DFT results

| crystal | space group | method | remark | heat of formation [eV per atom] |
|---|---|---|---|---|
| KV3O7 | #59 | r²SCAN+U | - | -2.42 |
| RbCuSe | #194 | r2SCAN | - | -0.79 |
| Cu3Co3Te2O12 | #199 | r²SCAN+U | - | -1.13 |
| YCuAu | #187 | r2SCAN | - | -0.60 |
| Cu2GaAlO4 | Pmma | r²SCAN+D3(BJ)-ATM | - | -1.90 |
| LaAcAl2O6 | #225 | HSE06 | - | -3.42 |
| TaIrNi2 | #123 | SevenNet-l3i5 (machine-learned potential) | - | -0.43 |
| Bi2MgFeO6 | #146 | r²SCAN+U | - | -1.68 |
| Nb2TiMo | P4/mmm | PET-OMat-S (machine-learned potential) | - | -0.02 |
| Yb5Re2O12 | #12 | r2SCAN | - | -2.92 |
| TiVO3 | #33 | r²SCAN+U | - | -2.85 |
| Fe5Al2Si | #139 | r2SCAN | - | -0.16 |
| CuBTe2 | I-42d | r²SCAN+rVV10 | - | 0.10 |
| Mg3Hg4S5Se2 | R3m | r²SCAN+rVV10 | - | -0.80 |
| Ga2TiO5 | #63 | r²SCANh | - | -2.54 |
| Y3SiTe2 | #15 | r²SCAN+rVV10 | - | -1.44 |
| MgZnAl14 | #38 | r2SCAN | - | 0.05 |
| Y3S2 | #166 | r2SCAN | - | -1.83 |
| ScAgSe2 | P-421m | SCAN | doubtful: it includes the strain energy of another functional's geometry | -1.22 |
| Y2PtZn | #123 | r²SCAN-L | - | -0.82 |
| V2CS | #194 | r2SCAN | - | -0.85 |
| Hf2Zr2CN3 | #164 | HSE06 | - | -1.56 |
| MgAu2Ga3 | #71 | r2SCAN | - | -0.29 |
| CaSmGa2Al2 | #44 | r2SCAN | - | -0.52 |
| Na2CeSb2S6 | #12 | r²SCAN+rVV10 | - | -1.09 |
| Li2NiP2 | #127 | r2SCAN | - | -0.69 |
| AsP | #12 | r²SCAN+rVV10 | - | 0.07 |
| MoVS3Se | #6 | BEEF-vdW | doubtful: it includes the strain energy of another functional's geometry | -0.72 |
| Ba4Ir | I41/amd | r²SCAN+rVV10 | - | -0.15 |
| spinel ZnGa2O4 | - | r2SCAN | - | -2.04 |
| SrScAsO | #26 | r2SCAN | - | -2.32 |
| Fe2TcO5 | #165 | r²SCAN+U | - | -1.70 |